We ran vdW-DF3-opt1 on cubic PbTiO3 in Pm-3m and found that its volume of the unit cell is 60.54 Å³, its number of formula units Z is 1 and its volume per atom is 12.11 Å³. When monoclinic Rb$_{2}$BaCaF$_{6}$ in P2$_{1}$ is calculated with LDA, the volume of the unit cell is 372.2 Å³ and the number of formula units Z is 2. When monoclinic MnFeCo$_{2}$Ni$_{6}$ in Pm is calculated with SevenNet-l3i5 (machine-learned potential), the volume of the unit cell is 105.6 Å³, the number of atoms in the cell is 10 and the volume per atom is 10.56 Å³. We ran r2SCAN on trigonal NaAgTcF$_{6}$ in P$\bar{3}$1c and found that its volume of the unit cell (Z = 2) is 266.9 Å³. When V2RuNiSn2 in I-42d is calculated with PBEsol, the volume of the unit cell (Z = 4) is 408.0 Å³ and the volume per atom is 17.00 Å³. When Mg2Cd3S5 in R-3m is calculated with PBEsol, the volume of the unit cell (hexagonal axes) is 564.4 Å³ and the number of formula units Z is 3. When triclinic InTeF$_{7}$ in P$\bar{1}$ is calculated with r2SCAN+rVV10, the volume of the unit cell is 277.9 Å³, the number of formula units Z is 2 and the volume per atom is 15.44 Å³. We ran r2SCAN on Zr2N2Te in P-3m1 and found that its volume of the unit cell (5 atoms) is 83.95 Å³. We ran TPSS on rock-salt ZrSe in Fm-3m and found that its volume of the unit cell (Z = 4) is 164.3 Å³. When tetragonal MnVFe$_{2}$Co$_{2}$Si$_{2}$ in P$\bar{4}$m2 is calculated with PBE, the volume of the unit cell (8 atoms) is 89.10 Å³. We ran r2SCAN on hexagonal Ti$_{2}$Nb$_{3}$Pt$_{3}$B in P6$_{3}$/mcm and found that its volume of the unit cell is 276.5 Å³ and its number of atoms in the cell is 18. We ran GFN1-xTB (tight binding) on rhombohedral In$_{8}$P$_{5}$As$_{2}$Sb in R3m and found that its volume of the unit cell (hexagonal axes) is 1331 Å³ and its number of atoms in the cell is 48. When tetragonal ZrTiAg in I4mm is calculated with TM, the volume of the unit cell (6 atoms) is 113.2 Å³. We ran PBEsol on tetragonal K$_{2}$GaCl$_{5}$ in I4mm and found that its volume of the unit cell (16 atoms) is 459.7 Å³. We ran r2SCAN on orthorhombic Ru$_{2}$ZnP in Cmcm and found that its volume of the unit cell (Z = 4) is 216.0 Å³. When trigonal SrTc$_{2}$O$_{6}$ in P$\bar{3}$1m is calculated with r2SCAN, the volume of the unit cell (9 atoms) is 125.2 Å³.